We ran r2SCAN meta-GGA on β-K2SO4-type Ba2SiO4 and found that its −ΔE_rxn with H2O(s) is 0.05 eV per molecule and its first-step mass uptake from ice is 19.6 %.